First-principles data

At the DFT (r2SCAN) level, Ga$_{2}$InAu$_{4}$Ca [R-3m, No. 166] shows an electrons per atom (filled shells, Au 5d) of 9.6, a band centre from the Fermi level (filled shells, Au 5d) of -4.87 eV, an electrons per atom (filled shells, In 5s) of 1.4, a band centre from the Fermi level (filled shells, In 5s) of -5.32 eV, an electrons per atom (filled shells, In 5p) of 2.1 and a band centre from the Fermi level (filled shells, In 5p) of -3.45 eV.